Computed values

Substitutional arsenic on the selenium site in iron selenide FeSe$_2$ in No. 205 (in the growth that favours it most) was studied in r2SCAN with HSE06 band edges, where its charge-state 0 formation energy (E$_F$ at the VB maximum) equals 0.83 eV and its charge-state -1 formation energy (E$_F$ at the VB maximum) equals 2.31 eV.
Substitutional aluminum on the magnesium site in As$_2$GeMg in No. 122 (in the growth that favours it most) was studied in r2SCAN with HSE06 band edges (remark: further charges may be stable), where its charge-state +1 formation energy (E$_F$ at the VB maximum) equals -0.30 eV and its charge-state -1 formation energy (E$_F$ at the VB maximum) equals 3.16 eV.
An oxygen vacancy defect in tetragonal LaO$_4$V (in the growth that favours it most) was studied in r2SCAN with HSE06 band edges (remark: further charges may be stable), where its charge-state +1 formation energy (E$_F$ at the VB maximum) equals -1.22 eV and its charge-state 0 formation energy (E$_F$ at the VB maximum) equals 2.33 eV.
Within r2SCAN with HSE06 band edges, a copper vacancy defect in ilmenite-type CuO$_3$V in No. 148 (in the growth that favours it most) is found to have a charge-state 0 formation energy (E$_F$ at the VB maximum) of 1.10 eV and a charge-state -1 formation energy (E$_F$ at the VB maximum) of 1.14 eV.
Substitutional oxygen on the nitrogen site in barium zinc nitride Ba$_2$ZnN$_2$ in No. 139 (in the growth that favours it most) was studied in r2SCAN with HSE06 band edges (remark: further charges may be stable), where its charge-state 0 formation energy (E$_F$ at the VB maximum) equals 0.97 eV.
O vacancy in orthorhombic LaScO3 in Pnma (site 4c at 0.47 0.25 0.6, in the growth that favours it most) was studied in r2SCAN with HSE06 band edges (remark: further charges may be stable), where its charge-state +2 formation energy (E$_F$ at the VB maximum) equals -6.81 eV, its charge-state +1 formation energy (E$_F$ at the VB maximum) equals -3.63 eV and its charge-state 0 formation energy (E$_F$ at the VB maximum) equals 0.52 eV.
Substitutional chromium on the molybdenum site in molybdenite (MoS$_2$) in No. 194 (in the growth that favours it most) was studied in r2SCAN+rVV10 with HSE06 band edges, where its charge-state 0 formation energy (E$_F$ at the VB maximum) equals 0.78 eV, its charge-state -1 formation energy (E$_F$ at the VB maximum) equals 1.88 eV and its charge-state -2 formation energy (E$_F$ at the VB maximum) equals 3.69 eV.
Within r2SCAN+rVV10 with HSE06 band edges, a potassium interstitial in antiperovskite IK$_3$O (in the growth that favours it most) is found to have a charge-state 0 formation energy (E$_F$ at the VB maximum) of 2.09 eV.